{"compound": "ordered In0.5Ga0.5P", "space_group": "R3m, rhombohedral", "method": "r2SCAN", "unit-cell volume (hexagonal axes) [Å³]": 1099, "number of atoms in the cell": 48}
{"compound": "AuRb3C4N4", "space_group": "R3c, rhombohedral", "method": "PBEsol", "unit-cell volume (hexagonal axes) [Å³]": 1590, "number of atoms in the cell": 72, "volume per atom [Å³]": 22.08}
{"compound": "CdSe", "space_group": "P3121, trigonal", "method": "PBEsol", "unit-cell volume [Å³]": 146.8, "number of atoms in the cell": 6}
{"compound": "AlTi2C MAX phase", "space_group": "P63/mmc, hexagonal", "method": "SevenNet-l3i5 (machine-learned potential)", "unit-cell volume (8 atoms) [Å³]": 111.9}
{"compound": "CuAu-I Ga0.5Al0.5As", "method": "r2SCAN", "unit-cell volume (4 atoms) [Å³]": 91.70}
{"compound": "GaInZnTe4", "space_group": "I-4, tetragonal", "method": "WC", "unit-cell volume [Å³]": 435.3, "number of atoms in the cell": 14}
{"compound": "NiPd5B", "space_group": "Cm", "method": "r2SCAN", "unit-cell volume (Z = 2) [Å³]": 189.3, "volume per atom [Å³]": 13.52}
{"compound": "NbGa4O8", "space_group": "C2/m, monoclinic", "method": "r2SCAN", "unit-cell volume [Å³]": 298.7, "number of formula units Z": 2}
{"compound": "Pt2RhBa6", "space_group": "Pnnm, orthorhombic", "method": "r2SCAN", "unit-cell volume (Z = 2) [Å³]": 778.9}
{"compound": "CSb7", "space_group": "Fmmm, orthorhombic", "method": "r²SCAN+rVV10", "unit-cell volume [Å³]": 1736, "number of formula units Z": 8}
{"compound": "ZnO", "space_group": "P42/mnm, tetragonal", "method": "PBEsol", "unit-cell volume [Å³]": 98.66, "number of formula units Z": 4}
{"compound": "ZrRb2F6", "space_group": "Fm-3m, cubic", "method": "r2SCAN", "unit-cell volume [Å³]": 684.0, "number of atoms in the cell": 36}
{"compound": "Fe6Na5Ge2As4", "space_group": "Cm, monoclinic", "method": "r2SCAN", "unit-cell volume [Å³]": 673.2, "number of atoms in the cell": 34}
{"compound": "InZr4Hf", "space_group": "Cmmm, orthorhombic", "method": "vdW-DF3-opt2", "unit-cell volume [Å³]": 264.8, "number of atoms in the cell": 12, "volume per atom [Å³]": 22.07}
{"compound": "H6ONa2F6", "space_group": "C2/m, monoclinic", "method": "r²SCAN+rVV10", "unit-cell volume (60 atoms) [Å³]": 609.0}
{"compound": "FePO4", "space_group": "P63", "method": "r²SCAN+U", "unit-cell volume [Å³]": 211.4, "number of atoms in the cell": 12}